[r2SCAN+rVV10] ThReAl (space group Imma): formation enthalpy = -0.29 eV atom⁻¹
[r2SCAN+rVV10] NbTaS (space group P4/nmm): volumetric mass density = 9.97 g/cm³, DOS at the Fermi level = 0.545 per eV per atom
[LDA] lanthanum scandate (space group P63/mmc): hole effective mass (harmonic mean over directions) = 1.944 m₀
[r²SCAN] RaZn2Si2 (space group I4/mmm): atomic volume = 21.4 Å³/atom
[r2SCAN+rVV10] yttrium oxyselenide (space group P-3m1): volumetric mass density = 5.59 g/cm³, formation energy with respect to competing phases = -96 meV/atom, energy of cohesion = 6.89 eV atom⁻¹
[PBE] ScCuBaTe3 (space group Cmcm): calculated minimum direct band gap = 0.52 eV
[r²SCAN] PdLiH (space group P4/mmm): atomic volume = 10.1 Å³/atom
[HSEsol] Ge2PBr (space group Pmn21), 2D sheet, 2 layers: calculated minimum direct band gap = 1.691 eV